When KRhTe2 in P-3m1 (element: Te) is calculated with r2SCAN+rVV10, harmonic, the single-axis r.m.s. atomic displacement √⟨u²⟩ of Te at T = 298 K (r2SCAN with van der Waals correction) is 0.082 Å.